| Formula | Symmetry | Theory | Volume [Å³/atom] |
|---|---|---|---|
| beryllium zinc telluride BeZn$_{2}$Te$_{3}$ | Cc | SevenNet-0 (machine-learned potential) | 27.2 |